AlGa2PAs2 in P1 | GFN1-xTB (tight binding) | unit cell volume: 410.0 Å³ | number of formula units Z: 3
BaTiRuAs2 in I-4m2 | r²SCAN | unit cell volume: 219.7 Å³ | number of atoms in the cell: 10 | volume per atom: 21.97 Å³
CaZn2Si in R-3m | HSE06 | unit cell volume (hexagonal axes, Z = 3): 247.9 Å³ | volume per atom: 20.66 Å³
Pb15TiO17 in Pmm2 | r2SCAN+rVV10 | unit cell volume (Z = 1): 615.4 Å³
Fe4RhAu in F-43m | r²SCAN | unit cell volume (24 atoms): 315.4 Å³
cubic perovskite lanthanum aluminium oxide | PBEsol | unit cell volume (5 atoms): 53.82 Å³
Ba4Zn in I4/m | PBEsol | unit cell volume (10 atoms): 461.7 Å³
rock-salt VN in Fm-3m | PBEsol | unit cell volume (8 atoms): 68.05 Å³
NiNb3S6 in P6322 | r²SCAN | unit cell volume: 348.8 Å³ | number of atoms in the cell: 20
TlIn(BO3)2 in R-3 | r²SCAN | unit cell volume (hexagonal axes, Z = 3): 330.0 Å³
CsCN5O2 in Cc | r²SCAN | unit cell volume: 599.8 Å³ | number of atoms in the cell: 36 | volume per atom: 16.66 Å³
CsMg2I5 in C2 | HSE12+SOC | unit cell volume (16 atoms): 770.9 Å³
HfZr2GeO8 in Pmm2 | SevenNet-0+D3(BJ) (machine-learned potential) | unit cell volume: 132.4 Å³ | number of atoms in the cell: 12
Ba2TiSnO6 in Fm-3m | r²SCAN | unit cell volume (Z = 4): 536.1 Å³
Y2ZrAs3 in I4/mmm | r²SCAN | unit cell volume: 275.9 Å³ | number of formula units Z: 2
ScMn6Ge6 in P6/mmm | r²SCAN | unit cell volume: 184.2 Å³ | number of atoms in the cell: 13
strontium zinc oxysulfide (SrZnOS) in P63mc | r²SCAN | unit cell volume (Z = 2): 154.0 Å³ | volume per atom: 19.25 Å³
Na6WO4(O2)2 in P21/m | r²SCAN | unit cell volume: 438.3 Å³ | number of atoms in the cell: 30
Zr2BeGeTe in P-6m2 | r2SCAN+rVV10 | unit cell volume: 93.15 Å³ | number of formula units Z: 1
SiGe7 in R3 | PET-OMat-S (machine-learned potential) | unit cell volume (hexagonal axes): 511.7 Å³ | number of atoms in the cell: 24
PbGe3 in Cmcm | PET-MAD-S 1.6 (machine-learned potential) | unit cell volume (16 atoms): 440.4 Å³
PtRh3Ni2Al6 in I4mm | PBEsol | unit cell volume: 309.2 Å³ | number of formula units Z: 2
double perovskite La2CuIrO6 in P-1 | r2SCAN+U | unit cell volume: 253.6 Å³ | number of atoms in the cell: 20
dimanganese nitride (Mn2N) in P42/mnm | r²SCAN | unit cell volume: 68.52 Å³ | number of atoms in the cell: 6 | volume per atom: 11.42 Å³